Computed values

r2SCAN + spin-orbit coupling run on orthorhombic MgCaBaSbP (Cmc21, No. 36), free holes (remark: The undoped crystal's own electrons and holes change the coefficient by 10 μV/K or more up to 10¹⁸ per cm³ at 900 K, and the second set's often at heavier doping and lower temperature too. Those values hang on the gap, and on giving electrons and holes the same relaxation time. r2SCAN usually makes a gap too narrow. HSE06 gives these bands a gap of 1.19 eV) finished: Seebeck coefficient S at T = 300 K and doping concentration 1e+18 cm⁻³ = 500 uV/K, Seebeck coefficient S at T = 300 K and doping concentration 1e+19 cm⁻³ = 306 uV/K, Seebeck coefficient S at T = 300 K and doping concentration 1e+20 cm⁻³ = 131 uV/K, Seebeck coefficient S at T = 300 K and doping concentration 1e+21 cm⁻³ = 37 uV/K
HSE06 + spin-orbit coupling run on monoclinic SiPN3 (P21, No. 4), electron transport finished: Seebeck coefficient S at T = 300 K and doping concentration 1e+18 cm⁻³ = -584 uV/K, Seebeck coefficient S at T = 300 K and doping concentration 1e+19 cm⁻³ = -386 uV/K, Seebeck coefficient S at T = 300 K and doping concentration 1e+20 cm⁻³ = -194 uV/K, Seebeck coefficient S at T = 300 K and doping concentration 1e+21 cm⁻³ = -63 uV/K